DFT results

| Compound | Symmetry | Functional | Result |
|---|---|---|---|
| ordered Ba0.5Ca0.5AuP | P-3m1 | r2SCAN-L | volume of the unit cell (6 atoms) 139.5 Å³ |
| zirconium iridium nickel silicide (Zr2IrNi3Si4) | P-4m2 | DFT (PBEsol) | volume of the unit cell 138.3 Å³; number of formula units Z 1 |
| strontium lead titanium oxide (SrPbTi2O6) | Imm2 | DFT (r2SCAN) | unit cell volume 245.0 Å³; number of atoms in the cell 20 |
| ZrPt2S2Se4 | P3m1 | vdW-DF2 | cell volume V 223.2 Å³; number of formula units Z 1; volume per atom 24.80 Å³ |
| yttrium scandium gallium nitride (Y3Sc2Ga2N7) | I4/mmm | DFT (PBEsol) | unit cell volume 345.0 Å³; number of formula units Z 2 |
| Cd4OTe3 | P3m1 | DFT (PBEsol) | cell volume (8 atoms) 235.4 Å³ |
| TiV4Mo intermetallic | Cmmm | PET-OMat-S (machine-learned potential) | unit-cell volume (Z = 2) 172.3 Å³ |
| Sr2Ge2Se5 | P2_1/c | r2SCAN+rVV10 | cell volume (Z = 4) 954.0 Å³; volume per atom 26.50 Å³ |